crystal  symmetry  observed  theory  remark  bulk modulus [GPa]
ZnAl2  I4/mmm, No. 139  -  r²SCAN  -  91
Ca4LaSe5  I4/mmm, No. 139  -  r2SCAN+rVV10  -  58
HfSnO4  Cmmm, No. 65  -  HSE06  -  221
AlB2-type hafnium diboride  -  bulk modulus 222 GPa  revTPSS  -  267
FeCo4Ga5  P4/mmm  -  PET-OMat-S (machine-learned potential)  -  173
CrRh2  Immm, No. 71  -  GGA-PBEsol  not the ground state; doubtful  291
Nb4ZnGaC2  P-6m2, No. 187  -  r²SCAN  -  178
iron trigallide (FeGa3)  P42/mnm, No. 136  -  r²SCAN  -  118
Lu2GeI2  R-3m, No. 166  -  r²SCAN  -  20
Ca2MnNbO6  P1  -  r²SCAN  -  163
CuBC4N4  P-43m  -  r²SCAN  -  68
Y6PtSn2  P-62m, No. 189  -  r²SCAN  -  66
lithium tartrate (C4H4Li2O6)  Cc, No. 9  -  r2SCAN+rVV10  -  34
WIrPt  Imm2, No. 44  -  r²SCAN  -  333
IrCo2CuAl4  R-3m, No. 166  -  PET-OMat-S (machine-learned potential)  -  165
ThCu2As2  Pnma, No. 62  -  r²SCAN  -  111
MgNb3Co8  P3m1, No. 156  -  r²SCAN  -  183
Tm2Au2In  P4/mbm, No. 127  -  r²SCAN  -  96
face-centered cubic rhodium metal  -  bulk modulus 270 GPa (fcc, 293 K, adiabatic)  revPBE  -  245
MoNOF7  P1, No. 1  -  r2SCAN+rVV10  -  22
Sr6TiO8  Fm-3m, No. 225  -  SevenNet-l3i5+D3(BJ) (machine-learned potential)  -  93
Ta5Re3  Im-3m, No. 229  -  r²SCAN  -  276
Hg3Zn2S5  Imm2, No. 44  -  GGA-PBEsol  -  67
LaTeCl  P63mc, No. 186  -  rev-vdW-DF2  -  43
VNb3C2N2  P3m1, No. 156  -  GGA-PBEsol  -  308
EuHfSi2O7  C2, No. 5  -  r²SCAN  -  145
La3RuIn  P63/mmc, No. 194  -  GGA-PBEsol  -  46
MAX-phase Zr2GaC  -  -  r²SCAN  -  137
HfNi6Ge4  P-6m2  -  r²SCAN  -  181
AgCuAl2Se4  I-42m, No. 121  -  r²SCAN  -  66
V3O5F  Pc, No. 7  -  r2SCAN+U  -  208
HfZr2Al  P4/mmm, No. 123  -  r²SCAN  -  106